Task: estimate the r²SCAN result for TiWCr₄ (space group F-43m, No. 216).
Answer: field gradient Vzz (Ti) 0.00 ×10²¹ V/m², field gradient Vzz (W) 0.00 ×10²¹ V/m², field gradient Vzz (Cr) -2.06 ×10²¹ V/m², field gradient's asymmetry (Cr) 0.00, quadrupole coupling size (Cr) 7.48 MHz and highest NQR line (Cr) 3.74 MHz

Task: estimate the r²SCAN+U result for FeSeO₄ (space group Pmn2₁, No. 31).
Answer: field gradient Vzz (Fe) 17.6 ×10²¹ V/m², field gradient's asymmetry (Fe) 0.21, field gradient Vzz (Se) -5.68 ×10²¹ V/m² and field gradient's asymmetry (Se) 0.03

Q: What does r²SCAN+rVV10 give for SrAl2Te4 (space group Cccm)?
A: The field gradient Vzz (Sr) is 2.04 ×10²¹ V/m², the field gradient's asymmetry (Sr) is 0.55, the quadrupole coupling size (Sr) is 15.0 MHz, the highest NQR line (Sr) is 2.44 MHz, the field gradient Vzz (Al) is -0.39 ×10²¹ V/m² and the field gradient's asymmetry (Al) is 0.47.

Task: estimate the r²SCAN+rVV10 result for TlMnScTe₃ (space group Cmcm, No. 63).
Answer: field gradient Vzz (Sc) 1.48 ×10²¹ V/m², field gradient's asymmetry (Sc) 0.23, quadrupole coupling size (Sc) 7.86 MHz and highest NQR line (Sc) 1.68 MHz

Task: estimate the r²SCAN result for LaCoC (space group P2₁/c, No. 14).
Answer: field gradient Vzz (La) -5.95 ×10²¹ V/m², field gradient's asymmetry (La) 0.47, quadrupole coupling size (La) 29.6 MHz, highest NQR line (La) 6.21 MHz, field gradient Vzz (Co) 8.56 ×10²¹ V/m² and field gradient's asymmetry (Co) 0.12

Q: What does r²SCAN give for LaYCoCu (space group Amm2)?
A: The field gradient Vzz (La) is -4.85 ×10²¹ V/m², the field gradient's asymmetry (La) is 0.10, the quadrupole coupling size (La) is 24.2 MHz, the highest NQR line (La) is 5.17 MHz, the field gradient Vzz (Y) is 0.48 ×10²¹ V/m² and the field gradient's asymmetry (Y) is 0.88.

Task: estimate the r²SCAN result for CaAg₃Al₂ (space group P6/mmm, No. 191).
Answer: field gradient Vzz (Ca) 1.04 ×10²¹ V/m², field gradient's asymmetry (Ca) 0.00, quadrupole coupling size (Ca) 1.02 MHz, highest NQR line (Ca) 0.219 MHz, field gradient Vzz (Ag) 3.81 ×10²¹ V/m² and field gradient's asymmetry (Ag) 0.55

Task: estimate the r²SCAN result for LaScAl₄ (space group R-3m, No. 166).
Answer: field gradient Vzz (La) 1.65 ×10²¹ V/m², field gradient's asymmetry (La) 0.00, quadrupole coupling size (La) 8.22 MHz, highest NQR line (La) 1.76 MHz, field gradient Vzz (Sc) -0.61 ×10²¹ V/m² and field gradient's asymmetry (Sc) 0.00